Calculated properties

Compound & Symmetry & System & Method & Result \\
\hline
Ca$_{4}$OCl$_{6}$ & P6$_{3}$mc, No. 186 & - & DD-r2SCANH & energy by which the lowest direct gap exceeds the band gap with the DD-r2SCANH functional 0.04 eV \\
GaBP$_{2}$ & P3m1, No. 156 & +1% isotropic strain within the (0001) plane & PBEsol+D3 & ΔE vs. the undeformed cell 2.372 meV atom⁻¹; average in-plane stress (tensile positive) 2.440 GPa \\